First-principles data

[r²SCAN] alpha-Cu₂P₂O₇: energy above the ground-state hull = 0.0 meV/atom, cohesive energy (E_coh) = 4.94 eV atom⁻¹, crystal density = 4.06 g/cc [experimental value: density 4.15 g/cm³]
[r2SCAN+rVV10] monoclinic K₂TlPaTe₄ in P2/m: energy above the ground-state hull = 13 meV/atom, cohesive energy (E_coh) = 3.65 eV atom⁻¹, crystal density = 5.66 g/cc, formation energy with SOC = -1.015 eV atom⁻¹
[r2SCAN+U] monoclinic Ba₃TiMo₂O₉ in C2: energy above the ground-state hull = 0.0 meV/atom, crystal density = 6.60 g/cc
[r2SCAN+rVV10] monoclinic RbAgBaI₄ in P2₁/m: energy above the ground-state hull = 28 meV/atom, cohesive energy (E_coh) = 3.17 eV atom⁻¹, crystal density = 4.77 g/cc, formation energy with SOC = -1.431 eV atom⁻¹
[r2SCAN+U] Tl2UBr4F2 in C2/m: energy above the ground-state hull = 45 meV/atom, crystal density = 6.20 g/cc
[r²SCAN] Tl3InO6 in R-3: energy above the ground-state hull = 19 meV/atom, cohesive energy (E_coh) = 3.60 eV atom⁻¹, crystal density = 9.47 g/cc, formation energy with SOC = -1.001 eV atom⁻¹
[r²SCAN] monoclinic Ba₃Bi₂(PO₄)₄ in C2/c: energy above the ground-state hull = 0.0 meV/atom, cohesive energy (E_coh) = 5.44 eV atom⁻¹, crystal density = 5.43 g/cc, formation energy with SOC = -2.613 eV atom⁻¹
[r2SCAN+rVV10] rhombohedral Sc₇CBr₁₂ in R3: energy above the ground-state hull = 0.0 meV/atom, cohesive energy (E_coh) = 4.51 eV atom⁻¹, crystal density = 4.35 g/cc
[r²SCAN] cubic Cs₂KYbF₆ in Fm3̄m: energy above the ground-state hull = 0.0 meV/atom, cohesive energy (E_coh) = 4.43 eV atom⁻¹, crystal density = 4.77 g/cc, formation energy with SOC = -3.492 eV atom⁻¹
[r²SCAN] NaPuO(AsO4) in C2/c: energy above the ground-state hull = 42 meV/atom, cohesive energy (E_coh) = 5.01 eV atom⁻¹, crystal density = 5.74 g/cc, formation energy with SOC = -2.351 eV atom⁻¹
[r2SCAN+U+rVV10] monoclinic CuCd₃Cl₈ in C2/m: energy above the ground-state hull = 28 meV/atom, crystal density = 4.00 g/cc
[r²SCAN] orthorhombic Cu₂HgSiS₄ in Pmn2₁: energy above the ground-state hull = 0.0 meV/atom, cohesive energy (E_coh) = 3.59 eV atom⁻¹, crystal density = 5.23 g/cc, formation energy with SOC = -0.497 eV atom⁻¹ [experimental value: density 5.2271 g/cm³ (orthorhombic, X-ray density)]